Simulation summary

Rb(ClO4)Ne (space group F-43m, #216) by DFT (r2SCAN) => magnetic moment per formula unit 0.00 μB
full-Heusler Ru2MnGe by OFR2 (remark: in its own antiferromagnetic order) => magnetic moment 0.00 μB/formula unit